PtCuZn2 [Pmmn] by r2SCAN -> plasma frequency ωp 7.27 eV, RMS Fermi velocity 9.40 ×10⁵ m/s, ρ·λ 9.37 ×10⁻¹⁶ Ω m², minimum unscreened plasma frequency 5.86 eV, maximum Drude plasma frequency 8.32 eV, best-axis ρλ 7.40 ×10⁻¹⁶ Ω m²
Nb3Be2 [P4/mbm] by r2SCAN -> plasma frequency ωp 4.47 eV, RMS Fermi velocity 3.63 ×10⁵ m/s, ρ·λ 9.42 ×10⁻¹⁶ Ω m², minimum unscreened plasma frequency 4.01 eV, maximum Drude plasma frequency 5.27 eV, best-axis ρλ 7.47 ×10⁻¹⁶ Ω m²
Pd6AuBi3 [No. 12] by r2SCAN -> plasma frequency ωp 3.94 eV, RMS Fermi velocity 4.59 ×10⁵ m/s, ρ·λ 16.0 ×10⁻¹⁶ Ω m², minimum unscreened plasma frequency 3.45 eV, maximum Drude plasma frequency 4.62 eV, best-axis ρλ 12.4 ×10⁻¹⁶ Ω m²
Rh5Ir [No. 123] by r2SCAN -> plasma frequency ωp 9.12 eV, RMS Fermi velocity 6.17 ×10⁵ m/s, ρ·λ 3.84 ×10⁻¹⁶ Ω m², minimum unscreened plasma frequency 8.65 eV, maximum Drude plasma frequency 9.34 eV, best-axis ρλ 3.64 ×10⁻¹⁶ Ω m²
DyCoGa5 [No. 123] by r2SCAN -> plasma frequency ωp 4.79 eV, RMS Fermi velocity 7.59 ×10⁵ m/s, ρ·λ 16.7 ×10⁻¹⁶ Ω m², minimum unscreened plasma frequency 3.58 eV, maximum Drude plasma frequency 5.30 eV, best-axis ρλ 13.8 ×10⁻¹⁶ Ω m²
Ce2Rh6H [Fm-3m] by r2SCAN -> plasma frequency ωp 5.34 eV, RMS Fermi velocity 4.61 ×10⁵ m/s, ρ·λ 8.29 ×10⁻¹⁶ Ω m²
CePaO4 [No. 141] by r2SCAN -> plasma frequency ωp 0.44 eV, RMS Fermi velocity 0.70 ×10⁵ m/s, ρ·λ 213 ×10⁻¹⁶ Ω m², minimum unscreened plasma frequency 0.39 eV, maximum Drude plasma frequency 0.52 eV, best-axis ρλ 167 ×10⁻¹⁶ Ω m²
LaRh3B [Pm-3m] by r2SCAN -> plasma frequency ωp 3.84 eV, RMS Fermi velocity 3.85 ×10⁵ m/s, ρ·λ 15.8 ×10⁻¹⁶ Ω m², current spin polarisation P -24 %
BaScZn4 [No. 191] by r2SCAN -> plasma frequency ωp 3.10 eV, RMS Fermi velocity 4.39 ×10⁵ m/s, ρ·λ 26.4 ×10⁻¹⁶ Ω m², minimum unscreened plasma frequency 1.28 eV, maximum Drude plasma frequency 3.69 eV, best-axis ρλ 19.3 ×10⁻¹⁶ Ω m²
YMgPdGa [No. 216] by r2SCAN -> plasma frequency ωp 5.67 eV, RMS Fermi velocity 6.84 ×10⁵ m/s, ρ·λ 11.5 ×10⁻¹⁶ Ω m²
FePt2Cu [I4/mmm] by r2SCAN -> plasma frequency ωp 6.23 eV, RMS Fermi velocity 7.13 ×10⁵ m/s, ρ·λ 10.2 ×10⁻¹⁶ Ω m², minimum unscreened plasma frequency 5.84 eV, maximum Drude plasma frequency 6.97 eV, best-axis ρλ 7.77 ×10⁻¹⁶ Ω m²
HfNbAl2 [No. 123] by r2SCAN -> plasma frequency ωp 5.69 eV, RMS Fermi velocity 6.74 ×10⁵ m/s, ρ·λ 10.7 ×10⁻¹⁶ Ω m², minimum unscreened plasma frequency 5.64 eV, maximum Drude plasma frequency 5.77 eV, best-axis ρλ 9.70 ×10⁻¹⁶ Ω m²
La2Mg12Ag5 [No. 166] by r2SCAN -> plasma frequency ωp 3.40 eV, RMS Fermi velocity 4.40 ×10⁵ m/s, ρ·λ 20.0 ×10⁻¹⁶ Ω m², minimum unscreened plasma frequency 3.19 eV, maximum Drude plasma frequency 3.78 eV, best-axis ρλ 16.5 ×10⁻¹⁶ Ω m²
BaAu5In2 [No. 71] by r2SCAN -> plasma frequency ωp 4.89 eV, RMS Fermi velocity 7.86 ×10⁵ m/s, ρ·λ 17.0 ×10⁻¹⁶ Ω m², minimum unscreened plasma frequency 4.54 eV, maximum Drude plasma frequency 5.31 eV, best-axis ρλ 15.0 ×10⁻¹⁶ Ω m²
CaLaNi4In2 [No. 25] by r2SCAN -> plasma frequency ωp 3.64 eV, RMS Fermi velocity 3.65 ×10⁵ m/s, ρ·λ 14.8 ×10⁻¹⁶ Ω m², minimum unscreened plasma frequency 3.54 eV, maximum Drude plasma frequency 3.75 eV, best-axis ρλ 13.6 ×10⁻¹⁶ Ω m²
Sc2Cu2Sn [No. 127] by r2SCAN -> plasma frequency ωp 3.91 eV, RMS Fermi velocity 5.14 ×10⁵ m/s, ρ·λ 17.8 ×10⁻¹⁶ Ω m², minimum unscreened plasma frequency 2.38 eV, maximum Drude plasma frequency 5.88 eV, best-axis ρλ 7.96 ×10⁻¹⁶ Ω m²
MgZrSb2 [No. 164] by r2SCAN+rVV10 -> plasma frequency ωp 3.29 eV, RMS Fermi velocity 5.67 ×10⁵ m/s, ρ·λ 28.0 ×10⁻¹⁶ Ω m², minimum unscreened plasma frequency 2.33 eV, maximum Drude plasma frequency 3.68 eV, best-axis ρλ 22.4 ×10⁻¹⁶ Ω m²
Ni8Ge2Si [Immm] by r2SCAN -> plasma frequency ωp 3.70 eV, RMS Fermi velocity 3.84 ×10⁵ m/s, ρ·λ 14.4 ×10⁻¹⁶ Ω m², minimum unscreened plasma frequency 2.98 eV, maximum Drude plasma frequency 4.28 eV, best-axis ρλ 10.7 ×10⁻¹⁶ Ω m²
Ir2Pt [No. 71] by r2SCAN -> plasma frequency ωp 7.93 eV, RMS Fermi velocity 5.50 ×10⁵ m/s, ρ·λ 4.62 ×10⁻¹⁶ Ω m², minimum unscreened plasma frequency 7.54 eV, maximum Drude plasma frequency 8.25 eV, best-axis ρλ 4.35 ×10⁻¹⁶ Ω m²
Sc2Rh4ZnIn [No. 123] by r2SCAN -> plasma frequency ωp 4.33 eV, RMS Fermi velocity 5.80 ×10⁵ m/s, ρ·λ 16.1 ×10⁻¹⁶ Ω m², minimum unscreened plasma frequency 4.31 eV, maximum Drude plasma frequency 4.36 eV, best-axis ρλ 15.9 ×10⁻¹⁶ Ω m²
Au4InSb [No. 13] by r2SCAN -> plasma frequency ωp 4.99 eV, RMS Fermi velocity 7.61 ×10⁵ m/s, ρ·λ 16.1 ×10⁻¹⁶ Ω m², minimum unscreened plasma frequency 4.76 eV, maximum Drude plasma frequency 5.25 eV, best-axis ρλ 14.2 ×10⁻¹⁶ Ω m²
Sr4PdSn [No. 15] by r2SCAN -> plasma frequency ωp 2.03 eV, RMS Fermi velocity 3.30 ×10⁵ m/s, ρ·λ 42.0 ×10⁻¹⁶ Ω m², minimum unscreened plasma frequency 1.79 eV, maximum Drude plasma frequency 2.35 eV, best-axis ρλ 34.5 ×10⁻¹⁶ Ω m²
PdCuSn4 [No. 140] by r2SCAN -> plasma frequency ωp 5.28 eV, RMS Fermi velocity 8.10 ×10⁵ m/s, ρ·λ 15.1 ×10⁻¹⁶ Ω m², minimum unscreened plasma frequency 4.74 eV, maximum Drude plasma frequency 6.22 eV, best-axis ρλ 11.4 ×10⁻¹⁶ Ω m²
Ru6ZnSi5 [Immm] by r2SCAN -> plasma frequency ωp 5.86 eV, RMS Fermi velocity 8.85 ×10⁵ m/s, ρ·λ 13.2 ×10⁻¹⁶ Ω m², minimum unscreened plasma frequency 5.41 eV, maximum Drude plasma frequency 6.15 eV, best-axis ρλ 12.1 ×10⁻¹⁶ Ω m²
Ce2AgS4 [No. 43] by r2SCAN -> plasma frequency ωp 0.41 eV, RMS Fermi velocity 0.37 ×10⁵ m/s, ρ·λ 133 ×10⁻¹⁶ Ω m², minimum unscreened plasma frequency 0.34 eV, maximum Drude plasma frequency 0.50 eV, best-axis ρλ 87.5 ×10⁻¹⁶ Ω m²
HfMn4In [F-43m] by r2SCAN -> plasma frequency ωp 2.09 eV, RMS Fermi velocity 1.88 ×10⁵ m/s, ρ·λ 22.7 ×10⁻¹⁶ Ω m²
Y4Mg5Ag [No. 12] by r2SCAN -> plasma frequency ωp 2.93 eV, RMS Fermi velocity 3.44 ×10⁵ m/s, ρ·λ 22.2 ×10⁻¹⁶ Ω m², minimum unscreened plasma frequency 2.51 eV, maximum Drude plasma frequency 3.41 eV, best-axis ρλ 18.1 ×10⁻¹⁶ Ω m²
Tl2MnUTe4 [No. 10] by r2SCAN+rVV10 -> plasma frequency ωp 1.35 eV, RMS Fermi velocity 3.16 ×10⁵ m/s, ρ·λ 96.7 ×10⁻¹⁶ Ω m², minimum unscreened plasma frequency 0.29 eV, maximum Drude plasma frequency 1.95 eV, best-axis ρλ 59.0 ×10⁻¹⁶ Ω m²
Ca3Fe4Ge4 [No. 217] by r2SCAN -> plasma frequency ωp 1.18 eV, RMS Fermi velocity 1.23 ×10⁵ m/s, ρ·λ 48.6 ×10⁻¹⁶ Ω m²
Zr2Cu5Al [No. 55] by r2SCAN -> plasma frequency ωp 3.50 eV, RMS Fermi velocity 3.61 ×10⁵ m/s, ρ·λ 16.2 ×10⁻¹⁶ Ω m², minimum unscreened plasma frequency 2.77 eV, maximum Drude plasma frequency 4.17 eV, best-axis ρλ 12.5 ×10⁻¹⁶ Ω m²
LaRh2B2N [No. 139] by r2SCAN -> plasma frequency ωp 4.26 eV, RMS Fermi velocity 7.62 ×10⁵ m/s, ρ·λ 21.0 ×10⁻¹⁶ Ω m², minimum unscreened plasma frequency 4.14 eV, maximum Drude plasma frequency 4.49 eV, best-axis ρλ 18.9 ×10⁻¹⁶ Ω m²
Er6Co2Ga [Immm] by r2SCAN -> plasma frequency ωp 1.85 eV, RMS Fermi velocity 2.08 ×10⁵ m/s, ρ·λ 32.3 ×10⁻¹⁶ Ω m², minimum unscreened plasma frequency 1.54 eV, maximum Drude plasma frequency 2.02 eV, best-axis ρλ 28.1 ×10⁻¹⁶ Ω m²